DFT results

Calculations on Tl2ReBr2F4 in C2/m, no. 12 with r2SCAN+rVV10 yield an E_hull of 41 meV/atom, a cohesion energy of 3.84 eV atom⁻¹, a density of 7.26 g/cm^3 and a formation enthalpy with spin-orbit coupling of -1.654 eV atom⁻¹.

Calculations on TlCeP2S6 in P21/c, no. 14 with r2SCAN meta-GGA yield an E_hull of 0.0 meV/atom, a cohesion energy of 4.02 eV atom⁻¹, a density of 4.04 g/cm^3 and a formation enthalpy with spin-orbit coupling of -0.951 eV atom⁻¹.

With r2SCAN+rVV10, we obtain for Cs2Li2ThSe4 in C2/m, no. 12 an E_hull of 0.0 meV/atom, a cohesion energy of 4.17 eV atom⁻¹, a density of 5.10 g/cm^3 and a formation enthalpy with spin-orbit coupling of -1.731 eV atom⁻¹.

Calculations on CsMn2PdBr8 in P-1, no. 2 with r2SCAN+U+rVV10 yield an E_hull of 88 meV/atom and a density of 4.57 g/cm^3.

Calculations on LiTi2I6 in P-1 with r2SCAN+U+rVV10 yield an E_hull of 15 meV/atom, a density of 4.71 g/cm^3 and a formation enthalpy with spin-orbit coupling of -1.028 eV atom⁻¹.

As measured, AgInSe2 (I-42d) has a cohesive energy of 3.122 eV per atom (mass spectrometry). As measured, AgInSe2 (chalcopyrite, I-42d) has a density of 5.8 g/cm³. Calculations on silver indium selenide in Pna21, no. 33 with r2SCAN+rVV10 yield an E_hull of 0.0 meV/atom, a cohesion energy of 3.30 eV atom⁻¹ and a density of 5.72 g/cm^3.

With r2SCAN+U+rVV10, we obtain for Mn(NH2SO3)2·4H2O in P21/c, no. 14 an E_hull of 60 meV/atom and a density of 2.22 g/cm^3.

Calculations on Cs6Ag2Br3Cl in C2/m, no. 12 with r2SCAN+rVV10 yield an E_hull of 116 meV/atom, a cohesion energy of 2.70 eV atom⁻¹ and a density of 3.75 g/cm^3.

Calculations on Ce2NiSe4 in P21/m with r2SCAN meta-GGA yield an E_hull of 55 meV/atom, a cohesion energy of 4.88 eV atom⁻¹ and a density of 6.52 g/cm^3.

In experiments on GdVO4 (I41/amd), the density is 5.47 g/cm³ (single crystal). With r2SCAN meta-GGA, we obtain for zircon-type gadolinium vanadate an E_hull of 0.0 meV/atom, a cohesion energy of 6.59 eV atom⁻¹ and a density of 5.48 g/cm^3.

Calculations on Mn3O4F2 in C2/m, no. 12 with r2SCAN+U yield an E_hull of 40 meV/atom and a density of 4.80 g/cm^3.

Calculations on MgCdSn2As4 in I-4, no. 82 with r2SCAN+rVV10 yield an E_hull of 0.0 meV/atom, a cohesion energy of 3.08 eV atom⁻¹, a density of 5.06 g/cm^3 and a formation enthalpy with spin-orbit coupling of -0.290 eV atom⁻¹.

Calculations on CaPdTeO6 in P-31c, no. 163 with r2SCAN meta-GGA yield an E_hull of 0.0 meV/atom, a cohesion energy of 4.35 eV atom⁻¹, a density of 5.28 g/cm^3 and a formation enthalpy with spin-orbit coupling of -1.513 eV atom⁻¹.

With r2SCAN+U+rVV10, we obtain for Cu5PtCl12 in C2/m an E_hull of 23 meV/atom, a density of 4.14 g/cm^3 and a formation enthalpy with spin-orbit coupling of -0.699 eV atom⁻¹.

With r2SCAN meta-GGA, we obtain for LiAgP2 in Cc, no. 9 an E_hull of 82 meV/atom, a cohesion energy of 3.08 eV atom⁻¹ and a density of 4.10 g/cm^3.

Calculations on C8H10 in P21/c, no. 14 with r2SCAN+rVV10 yield an E_hull of 100 meV/atom, a cohesion energy of 4.80 eV atom⁻¹ and a density of 1.17 g/cm^3.